First-principles data

formula & symmetry & functional & result \\
\hline
tetragonal Ag$_{2}$Sc$_{2}$Sr$_{3}$O$_{5}$Se$_{2}$ & I4/mmm, no. 139 & r²SCAN+D3(BJ) & cell volume V (28 atoms) 470.5 Å³; volume per atom 16.80 Å³ \\
hexagonal AlGaSc$_{2}$O$_{6}$ & P$\bar{6}$m2, no. 187 & PBEsol & cell volume V 106.0 Å³; number of formula units Z 1; volume per atom 10.60 Å³ \\
orthorhombic Pd$_{4}$Pt$_{5}$ & Immm, no. 71 & r2SCAN & cell volume V 272.4 Å³; number of atoms in the cell 18 \\
rhombohedral NiCu$_{3}$O$_{6}$ & R$\bar{3}$, no. 148 & r²SCAN+U & cell volume V (hexagonal axes) 578.4 Å³; number of atoms in the cell 60 \\
rhombohedral SiCl$_{3}$ & R$\bar{3}$, no. 148 & HSE06+D3 & cell volume V (hexagonal axes, 24 atoms) 753.6 Å³ \\
tetragonal InRh$_{5}$Sc$_{2}$Ge$_{2}$ & P4/mbm, no. 127 & r2SCAN & cell volume V 322.2 Å³; number of formula units Z 2; volume per atom 16.11 Å³ \\
tetragonal trisodium vanadate & I$\bar{4}$2m, no. 121 & r2SCAN & cell volume V (Z = 2) 234.2 Å³ \\
triclinic C$_{10}$H$_{8}$BrNO$_{2}$S & P$\bar{1}$, no. 2 & HSE06+D3 & cell volume V 550.3 Å³; number of formula units Z 2; volume per atom 11.96 Å³ \\